{"compound": "Rh₂AgSn₂", "space_group": "P4/mbm, #127", "method": "r2SCAN", "field gradient Vzz (Rh) [×10²¹ V/m²]": 1.71, "field gradient's asymmetry (Rh)": 0.19, "field gradient Vzz (Ag) [×10²¹ V/m²]": 8.35, "field gradient's asymmetry (Ag)": 0.00, "field gradient Vzz (Sn) [×10²¹ V/m²]": -14.2, "field gradient's asymmetry (Sn)": 0.34}